First-principles data

[HSE06 with spin–orbit coupling] hexagonal Zr2N2S (P63/mmc), p-type conduction: Seebeck coefficient S at T = 900 K and doping concentration 1e+18 cm⁻³ = 534 μV/K, Seebeck coefficient S at T = 900 K and doping concentration 1e+19 cm⁻³ = 338 μV/K, Seebeck coefficient S at T = 900 K and doping concentration 1e+20 cm⁻³ = 153 μV/K
[HSE03] Pd3Te (I-4), (110) surface, 14.4 Å film: computed bandgap = 0.00 eV [experimental value: bulk Pd3Te (phase not stated): band gap = 0 eV (a metal, no gap)]